Task: estimate the HSE06 result for SrAg₂RhF₈ (P2/m).
Answer: theoretical bandgap Eg for a single spin orientation 4.28 eV

Task: estimate the HSE06 result for BaAlF₆ (R-3m).
Answer: theoretical bandgap Eg for a single spin orientation 10.94 eV

Q: What does HSE06 give for RbCuMnS₃ (P2₁/m)?
A: The theoretical bandgap Eg for a single spin orientation is 1.79 eV.

Q: What does HSE06 give for Rb3LiHg2F9 (P-3m1)?
A: The theoretical bandgap Eg for a single spin orientation is 4.42 eV.

Task: estimate the HSE06 result for Cs₂Zn₃AcF₁₂ (R-3m).
Answer: theoretical bandgap Eg for a single spin orientation 7.84 eV